First-principles data

At the DFT-PBE level, In3GaSb4 (Cm) shows a unit-cell volume of 557.7 Å³, a number of formula units Z of 2 and a volume per atom of 34.86 Å³. At the DFT-PBEsol level, KFeSe2 (C2/c) shows a unit-cell volume (16 atoms) of 410.0 Å³. According to MACE-MPA-0 (machine-learned potential), CoNiPt2 (Pmmm, no. 47) has a unit cell volume (Z = 1) of 54.06 Å³ and a volume per atom of 13.51 Å³. According to DFT-PBE, alpha-germanium has a unit cell volume (8 atoms) of 191.2 Å³. According to DFT (r2SCAN), MnNaO5P (C2/c, no. 15) has a cell volume (32 atoms) of 330.9 Å³. At the PET-OMat-S (machine-learned potential) level, K2NiH4 (I4/mmm) shows a unit cell volume of 245.1 Å³, a number of atoms in the cell of 14 and a volume per atom of 17.51 Å³. According to rVV10, indium(II) selenide (P63mc, no. 186) has a unit-cell volume (Z = 8) of 492.4 Å³. At the DFT (r2SCAN) level, FeCo2PtB2 (Fmm2) shows a unit cell volume (Z = 4) of 235.9 Å³.